First-principles data

Calculations on LiW<sub>2</sub>N<sub>4</sub>H<sub>3</sub> in P3m1 with HSE06 with spin-orbit coupling yield a HSE06 spin splitting at the conduction band minimum of 34 meV, a HSE06 band-gap energy (SOC included) of 1.22 eV, a HSE06 spin splitting at the valence band maximum of 504 meV, a HSE06 lowest direct band gap minus fundamental band gap, both including spin–orbit coupling of 0.52 eV and a valley splitting energy at the top of the valence band with the HSE06 hybrid functional of 504 meV.
Calculations on RbZn<sub>2</sub>AsTe in P3m1 with HSE06 with spin-orbit coupling yield a HSE06 spin splitting at the conduction band minimum of 0.000 meV, a HSE06 band-gap energy (SOC included) of 1.16 eV, a HSE06 spin splitting at the valence band maximum of 0.000 meV, a CBM Rashba splitting coefficient calculated with HSE06 of 0.05 eV Å, a HSE06 valence-band-edge Rashba constant of 0.00 eV Å and a HSE06 lowest direct band gap minus fundamental band gap, both including spin–orbit coupling of 0.00 eV.